According to rigid-ion Morse (force field), MgGeO3 (C2/m) has a unit cell volume (20 atoms) of 221.6 Å³.